{"formula": "GaN", "case": "pair made of Mn replacing Ga and Be replacing Ga (Mn_Ga–Be_Ga)", "xc": "HSE06 hybrid DFT", "E_bind for Be_Ga[1-] + Mn_Ga[2+] ⇌ (Be_Ga-Mn_Ga)[1+] (positive means attraction) [eV]": 1.09, "E_bind for Be_Ga[1-] + Mn_Ga[1+] ⇌ (Be_Ga-Mn_Ga)[0] (positive means attraction) [eV]": 0.57, "E_bind for Be_Ga[1-] + Mn_Ga[0] ⇌ (Be_Ga-Mn_Ga)[1-] (positive means attraction) [eV]": 0.10, "E_bind for Be_Ga[1-] + Mn_Ga[1-] ⇌ (Be_Ga-Mn_Ga)[2-] (positive means attraction) [eV]": -0.44}
{"formula": "a-Ti₀.₂₉Te₀.₇₁O₂", "xc": "r2SCAN+rVV10", "remark": "a learned potential made the glass; this method failed its lab check; its conductivities tend to be low", "Allen–Feldman κ at 100 K [W/m·K]": 0.331, "Allen–Feldman κ at 150 K [W/m·K]": 0.442, "Allen–Feldman κ at 200 K [W/m·K]": 0.521, "Allen–Feldman κ at 250 K [W/m·K]": 0.578, "Allen–Feldman κ at 400 K [W/m·K]": 0.672, "Allen–Feldman κ at 500 K [W/m·K]": 0.702}
{"formula": "Zr₃HfSr₄O₁₂", "sg": "No. 2", "case": "temperature: 600 K", "xc": "r2SCAN meta-GGA", "cubic-to-harmonic force ratio in percent at classical thermal displacements": 20, "percent of heat-carrying phonon scattering due to four-phonon processes": 17, "100 × κ_C/(κ_P + κ_C)": 36}
{"formula": "AlPd₄Ti", "sg": "No. 12", "xc": "r2SCAN meta-GGA", "bulk modulus B_0 [GPa]": 170}
{"formula": "Ti2Al3", "sg": "Fdd2", "xc": "DFT (PBEsol)", "frequency of the lowest Γ-point optical mode (negative values denote imaginary frequencies) [1/cm]": 86.93, "total EPC strength λ": 0.238, "conduction-electron mean free path at 300 K [nm]": 6.291}
{"formula": "LaYCu2", "sg": "Amm2", "xc": "r2SCAN meta-GGA", "C11 [GPa]": 89.4, "C12 [GPa]": 47.1, "C13 [GPa]": 46.3, "C22 [GPa]": 71.0, "C23 [GPa]": 57.6, "C33 [GPa]": 71.6}
{"formula": "BeSiAsP", "sg": "No. 24", "case": "As vacancy (V_As)", "xc": "r2SCAN with HSE06 band edges", "trap level E_t − E_v (1+/0) [eV]": 0.84, "donor ionization energy (1+/0) [eV]": 0.68, "acceptor ionization energy (0/1-) [eV]": 1.42, "trap depth E_c − E_t (0/1-) [eV]": 0.11}
{"formula": "BiRbSiS₄", "sg": "No. 14", "xc": "r2SCAN+rVV10", "C46 [GPa]": -0.4}
{"formula": "Ca2Ag5Zn5", "sg": "Pmmm", "case": "neutral Ca-on-Ag antisite (next to 5 Ag, 3 Ca and 4 Zn), 24-atom cell", "xc": "HISS", "average DOS within approximately ±0.4 eV of the Fermi level [states/eV per atom]": 0.347}
{"formula": "SrBaOTe", "sg": "No. 129", "xc": "r2SCAN+rVV10 shifted to the HSE06 gap", "long-wavelength index of refraction": 2.21, "ε_∞": 4.88, "n at 589 nm": 2.35, "zero-frequency electronic birefringence Δn(0)": 0.074, "589 nm birefringence": 0.125, "threshold energy for direct absorption of 1 per micrometer [eV]": 2.65}
{"formula": "InAlBSb3", "sg": "Cc", "xc": "DFT-LDA", "polycrystalline longitudinal sound velocity [km/s]": 4.467, "isotropic aggregate V_S [km/s]": 2.556, "elastic Debye temperature θ_D [K]": 286.2}
{"formula": "BiAgCa", "sg": "No. 129", "xc": "DFT (PBEsol)", "E_form [eV per atom]": -0.57}
{"formula": "MoC", "sg": "No. 105", "xc": "r2SCAN meta-GGA", "bulk modulus B_0 [GPa]": 367}
{"formula": "CsMnICl6", "sg": "C2", "xc": "r2SCAN+U+rVV10", "3p-projected electron count per Cl site in the occupied bands": 5.5, "Cl 3p-band center vs. VBM (occupied states) [eV]": -1.82}
{"formula": "NiVAs", "sg": "No. 62", "xc": "r2SCAN meta-GGA", "4p-projected electron count per As site in the occupied bands": 3.9, "occupied As 4p band centre relative to E_F [eV]": -5.16}
{"formula": "Ir₂SrP₂", "sg": "No. 154", "case": "(101̄0) face, outermost layer P, subsurface IrP", "xc": "r2SCAN meta-GGA", "work function Φ [eV]": 4.50}
{"formula": "RbCl2", "sg": "I4/mmm", "case": "+3% biaxial strain in the (110) plane", "xc": "HISS", "calculated band gap [eV]": 5.23}
{"formula": "TiRb₂Cl₄Br₂", "sg": "No. 139", "case": "biaxial ε_∥ = +0.8%, (001) plane", "xc": "DFT (PBEsol)", "frequency of the lowest Γ-point optical mode (negative values denote imaginary frequencies) [1/cm]": 20.75}
{"formula": "Fe₇Ca₂O₁₁", "sg": "No. 12", "case": "(001) face, outermost layer CaO, subsurface O and Fe, from the bulk band edges", "xc": "r2SCAN meta-GGA", "CBM depth below vacuum [eV]": 2.20}
{"formula": "InCuSiS₄", "sg": "No. 82", "case": "biaxial ε_∥ = -1%, (001) plane", "xc": "vdW-DF-cx", "average volume per atom [Å³ per atom]": 21.3}
{"formula": "junction between HgCdTe (Hg content 43.75%) and CdMgTe (Cd content 56.25%), pseudomorphic on CdTe(001)", "xc": "HSE06 + SOC", "conduction band offset (Cd₀.₅₆₂₅Mg₀.₄₃₇₅Te relative to Hg₀.₄₃₇₅Cd₀.₅₆₂₅Te) [eV]": 0.927, "valence band offset (Hg₀.₄₃₇₅Cd₀.₅₆₂₅Te relative to Cd₀.₅₆₂₅Mg₀.₄₃₇₅Te) [eV]": 0.497, "calculated energy gap of Hg₀.₄₃₇₅Cd₀.₅₆₂₅Te [eV]": 0.516, "calculated energy gap of Cd₀.₅₆₂₅Mg₀.₄₃₇₅Te [eV]": 1.941}
{"formula": "Ca₃SSe₂", "sg": "No. 164", "case": "cell parameters taken from Sr₃SSe₂", "xc": "r2SCANh", "calculated lowest direct band-gap energy E_dir [eV]": 3.815}
{"formula": "HfCu₂Te₂Se", "sg": "No. 12", "case": "temperature: 300 K", "xc": "r2SCAN meta-GGA", "50% thermal conductivity accumulation frequency at 100 nm grain size [1/cm]": 37, "90% thermal conductivity accumulation frequency at 100 nm grain size [1/cm]": 77}
{"formula": "cubic Lu₂O₃(110) with a cubic LaAlO₃(110) overlayer", "xc": "r2SCAN+rVV10", "work per unit area to separate the interface into two free surfaces [J/m^2]": 1.80, "closest atomic contact across the interface [Å]": 2.16, "interface dipole [eV]": 1.58}